Simulation summary

Pb2SnS3 (Immm), (001) surface, 6.2 Å film
functional: HSE06
work function Φ: 3.70 eV

CuMnSe2 (copper manganese selenide) (P-4m2, tetragonal)
functional: r²SCAN
site-projected magnetic moment of Cu: -0.21 μB
site-projected magnetic moment of Mn: 4.06 μB
site-projected magnetic moment of Se: -0.10 μB

PbPdSi(P2O7)2 (P21/m, monoclinic)
functional: r²SCAN
electron Fröhlich coupling constant: 17.5
mean polar LO phonon energy: 47 meV

Ta14W intermetallic (P42/mnm, tetragonal)
functional: r²SCAN
N(E_F) with SOC: 0.66 per eV per atom
cohesive energy with SOC: 7.54 eV per atom

Cu3AuS2 (R-3m)
functional: HSE06
computed E_g: 2.79 eV

SrCaAgP (strontium calcium silver phosphide) (F-43m, cubic)
functional: PBEsol
polycrystalline longitudinal elastic wave velocity v_l: 4.300 km/s
speed of sound (shear waves, polycrystal): 2.449 km/s
Debye temperature from elastic constants: 281.0 K

Ti8Al2C3N3 (P-3m1, trigonal)
functional: r²SCAN
modulus of elasticity in shear: 152 GPa
Young modulus: 362 GPa
Poisson's ratio: 0.19
volumetric mass density: 4.59 g/cc
bulk modulus (K): 195 GPa
universal anisotropy: 0.03

InZr3N2 (indium zirconium nitride) (P63/mmc, hexagonal), (10-10) surface, terminated by 0.5 In (out of InZr) over Zr (out of ZrN), N (out of ZrN), In0.5Zr (out of InZr) and ZrN
functional: r²SCAN
work function Φ: 3.40 eV

HgZnSe2 (mercury zinc selenide) (I-42d, tetragonal)
functional: r2SCAN+rVV10
formation energy relative to the convex hull: 17 meV/atom
cohesive energy (E_coh): 2.48 eV per atom
volumetric mass density: 6.92 g/cc
heat of formation with spin-orbit effects included: -0.530 eV per atom

C3H10CaCl2N2O4 (P-1, triclinic)
functional: r2SCAN+rVV10
mean Bader atomic volume of calcium: 12.3 Å^3
mean Bader atomic volume of carbon: 6.5 Å^3
mean Bader atomic volume of oxygen: 18.2 Å^3
mean Bader atomic volume of nitrogen: 16.9 Å^3
mean Bader atomic volume of hydrogen: 3.2 Å^3
mean Bader atomic volume of chlorine: 33.9 Å^3

IrFe4Ru4 (I4/mmm)
functional: PET-OMat-S (machine-learned potential)
E_form: 0.10 eV per atom

MgYNi2Ga2 intermetallic (P-3m1, trigonal), (11-20) surface, 8.3 Å slab
functional: MS-B86bl
remark: doubtful: it includes the strain energy of another functional's geometry
surface energy γ: 1.43 J m-2

LaOS(311) slab (Cmce, orthorhombic), terminated by O2S over La4S2, from the bulk band edges
functional: r²SCAN
surface EA: 2.58 eV

C2/m MnPS3(001) on Imma Zn2SnO4(101) [spinel (111)]
functional: r2SCAN+rVV10
ideal work of separation: 0.58 J m-2
shortest interfacial contact distance: 2.28 Å
interface dipole: -0.63 eV

R3m NiS(02-21) on R-3c InBO3(10-11)
functional: r2SCAN+rVV10
shortest interfacial contact distance: 1.95 Å
interface dipole: 0.658 eV

Nb2Ru intermetallic (I4/mmm, tetragonal)
functional: rMS-RPBEl
density of electronic states g(E) within roughly 0.2 eV on either side of the Fermi level: 0.857 states/eV per atom
mean Fermi speed: 4.127 10⁵ m/s